First-principles data

- cubic NbRhSn [F-43m]: the relaxation of a second structure type (r²SCAN) change in DFT band gap on transformation to the ZrBeSi-type structure -0.88 eV, change in volume ΔV/V0 upon adopting the ZrBeSi prototype structure -11.8 %